Rh0.125In0.875N (P63mc, #186), chemically disordered alloy by r²SCAN => mean absolute spin magnetic moment within Rh atomic spheres 0.37 μ_B
Fe0.062B0.938As (F-43m, #216), chemically disordered alloy by r²SCAN => mean absolute spin magnetic moment within Fe atomic spheres 2.00 μ_B
CuCo0.5Ti1.5S4 (Fd-3m, #227), chemically disordered alloy by r²SCAN => mean absolute spin magnetic moment within Ti atomic spheres 0.25 μ_B, mean absolute spin magnetic moment within Co atomic spheres 0.11 μ_B
Cr0.75Hf0.25N (Fm-3m, #225), chemically disordered alloy by r²SCAN => mean absolute spin magnetic moment within Cr atomic spheres 2.41 μ_B
W0.033Si0.967C (F-43m, #216), chemically disordered alloy by r²SCAN => mean absolute spin magnetic moment within W atomic spheres 0.76 μ_B
Ca0.75Sr0.25V3O7 (Pnma, #62), chemically disordered alloy by r2SCAN+U => mean absolute spin magnetic moment within V atomic spheres 0.70 μ_B
MnGa0.25Al0.75 (P4/mmm, #123), chemically disordered alloy by r²SCAN => mean absolute spin magnetic moment within Mn atomic spheres 3.24 μ_B
Ta2V0.75Cr0.25O6 (P42/mnm), random alloy by r2SCAN+U => mean absolute spin magnetic moment within V atomic spheres 2.14 μ_B, mean absolute spin magnetic moment within Cr atomic spheres 3.08 μ_B
Y0.125Gd0.875AlO3 (Pnma, #62), chemically disordered alloy by r²SCAN => mean absolute spin magnetic moment within Gd atomic spheres 6.86 μ_B
Ru0.125Zr0.875O2 (P21/c, #14), chemically disordered alloy by r²SCAN => mean absolute spin magnetic moment within Ru atomic spheres 1.09 μ_B